Computed values

| Crystal | Symmetry | Functional | Remark | Result |
|---|---|---|---|---|
| calcium thioaluminate (CaAl2S4) | I-4 | PET-OMat-S (machine-learned potential) | doubtful: it relaxed to a cell whose proportions differ from the given one's by over 8% | VRH shear modulus G 12.70 GPa; E_Hill 32.78 GPa; elastic stiffness coefficient c11 73.23 GPa; elastic stiffness coefficient c12 21.96 GPa; elastic stiffness coefficient c13 21.02 GPa; elastic stiffness coefficient c33 19.50 GPa |
| Mg2TiSiO6 | R3 | rigid-ion Morse (force field) | - | VRH shear modulus G 79.08 GPa; E_Hill 206.5 GPa; maximum zone-centre vibrational frequency of the computational cell 857.1 cm-1; E_mix (ref. MgTiO3 and MgSiO3, both R-3) 18.79 meV atom⁻¹; Hill-averaged Poisson ratio 0.306; longitudinal sound velocity vl (polycrystalline) 8.742 km/s |